Computed values

We ran r²SCAN on ZrVGe in P-62m and found that its volume of the conventional unit cell (Z = 3) is 155.9 Å³.
We ran MACE-MPA-0 (machine-learned potential) on Cs3Ag2I in P4/mmm and found that its volume of the conventional unit cell (Z = 1) is 285.6 Å³.
We ran PET-OMAD-S (machine-learned potential) on Au2AgZn in Pm and found that its volume of the conventional unit cell is 64.49 Å³, its number of formula units Z is 1 and its volume per atom is 16.12 Å³.
We ran optB86b-vdW on YZr2 in R-3m and found that its volume of the conventional unit cell (hexagonal axes, 9 atoms) is 226.2 Å³ and its volume per atom is 25.13 Å³.
When MgMn3N in Pm-3m is calculated with r²SCAN, the volume of the conventional unit cell is 64.90 Å³ and the number of atoms in the cell is 5.
When dialuminum tritelluride (Al2Te3) in C2/c is calculated with r²SCAN, the volume of the conventional unit cell is 557.4 Å³, the number of atoms in the cell is 20 and the volume per atom is 27.87 Å³.
When florenskyite (TiFeP) is calculated with PBE, the volume of the conventional unit cell is 147.2 Å³, the number of atoms in the cell is 12 and the volume per atom is 12.27 Å³.
When BaCaCd2O4 in P4/mmm is calculated with PBE, the volume of the conventional unit cell (8 atoms) is 133.8 Å³.